First-principles data

When the MgO(100) (Fm-3m)/InGaP2(100) (P-4m2) [zincblende (110)] heterojunction is calculated with r²SCAN+rVV10 with HSE06 band edges, the valence band offset of MgO with respect to InGaP2 is -1.96 eV and the conduction band offset of MgO with respect to InGaP2 is 2.96 eV.
When the Ac2O3(0001) (P-3m1)/SrMg2Bi2(0001) (P-3m1) heterojunction is calculated with r²SCAN+rVV10 with HSE06 band edges, the valence band offset of Ac2O3 with respect to SrMg2Bi2 is -3.41 eV and the conduction band offset of Ac2O3 with respect to SrMg2Bi2 is 0.90 eV.
When the CaSnO3(010) (Pnma)/CaMg2Sb2(0001) (P-3m1) heterojunction is calculated with r²SCAN+rVV10 with HSE06 band edges, the valence band offset of CaSnO3 with respect to CaMg2Sb2 is -3.53 eV and the conduction band offset of CaSnO3 with respect to CaMg2Sb2 is -0.50 eV.
When the BaNiO3(10-10) (P6_3/mmc)/SrMg2Sb2(10-11) (P-3m1) heterojunction, coincidence cell 2 is calculated with r²SCAN+rVV10 with HSE06 band edges, the valence band offset of BaNiO3 with respect to SrMg2Sb2 is -2.88 eV and the conduction band offset of BaNiO3 with respect to SrMg2Sb2 is -0.980 eV.
When the SrZnF4(001) (I4_1/a)/ZrO2(001) (P4_2/nmc) heterojunction, coincidence cell 2 is calculated with r²SCAN+rVV10 with HSE06 band edges, the valence band offset of SrZnF4 with respect to ZrO2 is -1.81 eV and the conduction band offset of SrZnF4 with respect to ZrO2 is 0.155 eV.
When the La2Hf2O7(110) (Fd-3m)/BiAlO3(11-20) (R3c) heterojunction is calculated with r²SCAN+rVV10 with HSE06 band edges, the valence band offset of La2Hf2O7 with respect to BiAlO3 is 0.01 eV.
When the InSb(110) (F-43m)/CdZnTe2(100) (P-4m2) [zincblende (110)] heterojunction, coincidence cell 3 is calculated with r²SCAN+rVV10 with dielectric-dependent hybrid r²SCAN band edges (remark: this method missed its lab check), the valence band offset of InSb with respect to CdZnTe2 is 0.91 eV and the conduction band offset of InSb with respect to CdZnTe2 is -0.83 eV.
We ran r²SCAN+rVV10 with HSE06 band edges on P-4m2 Ga2AsP(100) [zincblende (110)] on Pnma Ca3SiO(100) and found that its valence band offset of Ga2AsP with respect to Ca3SiO is -0.61 eV and its conduction band offset of Ga2AsP with respect to Ca3SiO is 0.60 eV.
We ran r²SCAN+rVV10 with HSE06 band edges on the Si3Ge(112) (P-4m2) [diamond structure (110)]/Mg3Nb6O11(11-20) (P-3m1) heterojunction and found that its valence band offset of Si3Ge with respect to Mg3Nb6O11 is 0.578 eV and its conduction band offset of Si3Ge with respect to Mg3Nb6O11 is 0.221 eV.
We ran r²SCAN+rVV10 with HSE06 band edges on the AlGaAs2(100) (P-4m2) [zincblende (110)]/PbZrO3(001) (Pbam) heterojunction and found that its valence band offset of AlGaAs2 with respect to PbZrO3 is 2.69 eV and its conduction band offset of AlGaAs2 with respect to PbZrO3 is 0.91 eV.
When the BaSe(100) (Fm-3m)/Mg2SiO4(100) (Pnma) heterojunction is calculated with r²SCAN+rVV10 with HSE06 band edges, the valence band offset of BaSe with respect to Mg2SiO4 is 2.17 eV and the conduction band offset of BaSe with respect to Mg2SiO4 is -1.95 eV.
When P213 RuGe(110) on Pm-3m Ca3BiN(110) is calculated with r²SCAN+rVV10 with HSE06 band edges, the valence band offset of RuGe with respect to Ca3BiN is -0.0274 eV and the conduction band offset of RuGe with respect to Ca3BiN is -0.186 eV.